Computed values

- Co₃CrI₈ [Cc]: r²SCAN+U+rVV10 largest altermagnetic splitting 0.22 eV, mean altermagnetic splitting 0.091 eV, lead of the best altermagnetic order over the best other 0.7 meV per magnetic atom